Calculated properties

Calculations on PbTi$_9$O$_{20}$ [C2/m, no. 12] with r2SCAN meta-GGA yield an E$_f$ of -3.06 eV/atom.